DFT results

- orthorhombic Nb2WVO8 (space group Cmm2, #35): HSEsol (remark: not the ground state) net magnetic moment 2.93 μB per formula unit
- Ba3Ge4Se (space group P63mc): DFT (r2SCAN) total magnetic moment 0.00 μB per formula unit
- monoclinic AlSb3O8 (space group C2, #5): r2SCANh total magnetic moment 0.00 μB/formula unit
- monoclinic K2PdF4 (space group C2/m, #12): r2SCAN+rVV10 net moment per formula unit 0.00 μB
- tetragonal CrRuPd6 (space group P4/mmm, #123): optB86b-vdW (remark: doubtful; another spin order may be lower) total spin moment 4.63 μB/formula unit
- hexagonal RbTaS3 (space group P6_3mc, #186): HSEsol total spin moment per formula unit 0.00 μB
- Sr2PdAgN (space group P4/mmm): DFT (r2SCAN) magnetic moment 0.00 μB/formula unit
- tetragonal FeRh4CuGa2 (space group P4/mmm, #123): AM05 magnetic moment 4.59 μB per formula unit
- tetragonal La15CuO24 (space group I4/m, #87): HSEsol magnetic moment 0.00 μB/formula unit
- cubic LiV3O4 (space group Pm-3m, #221): r2SCAN+U total magnetic moment 0.00 μB per formula unit
- tetragonal ZnIn2SnAs4 (space group I-4, #82): r2SCAN+rVV10 magnetic moment 0.00 μB per formula unit
- monoclinic UCrO4 (space group P2_1/c, #14): DFT (PBEsol) (remark: another spin order may be lower) total magnetic moment 4.00 μB/formula unit
- EuTiO3 (space group Pm-3m): revPBE (remark: in its own antiferromagnetic order) magnetic moment 0.00 μB/formula unit
- tetragonal MgCdSe2 (space group I-42d, #122): r2SCAN+rVV10 total magnetic moment per formula unit 0.00 μB
- rhombohedral YAuO2 (space group R-3m, #166): HSEsol magnetic moment per formula unit 0.00 μB
- HfFe4Co (space group F-43m): DFT-LDA magnetic moment per formula unit 7.16 μB